Computed values

Task: estimate the r2SCAN+U result for BaYCoMnO5 (Cm).
Answer: E_above_hull 40 meV atom⁻¹, total density of states (TDOS) at E_F 0.11 per eV per atom, γ_bare 2.34 mJ/(mol K²) and mass density 6.05 g cm⁻³

Q: What does r2SCAN give for CdMgS2 (I-42d, tetragonal)?
A: The molar heat capacity at constant volume at 50 K is 25.6 J/(mol K), the molar heat capacity at constant volume at 100 K is 51.6 J/(mol K), the molar heat capacity at constant volume at 200 K is 80.0 J/(mol K), the molar heat capacity at constant volume at 298 K is 90.0 J/(mol K), the molar heat capacity at constant volume at 600 K is 97.2 J/(mol K) and the molar heat capacity at constant volume at 1000 K is 98.8 J/(mol K).

Q: What does r2SCAN give for Nb3Ta4W2 (C2/m, monoclinic)?
A: The E_above_hull is 37 meV atom⁻¹, the cohesive energy is 7.47 eV/atom, the total density of states (TDOS) at E_F is 1.04 per eV per atom, the γ_bare is 22.14 mJ/(mol K²), the mass density is 14.47 g cm⁻³ and the formation energy E_f calculated with spin–orbit coupling (SOC) is -0.012 eV/atom.

Q: What does r2SCAN give for CaPtZnGe2 (I-4m2)?
A: The E_above_hull is 39 meV atom⁻¹, the cohesive energy is 4.01 eV/atom, the total density of states (TDOS) at E_F is 0.31 per eV per atom, the γ_bare is 3.60 mJ/(mol K²), the mass density is 7.97 g cm⁻³ and the formation energy E_f calculated with spin–orbit coupling (SOC) is -0.603 eV/atom.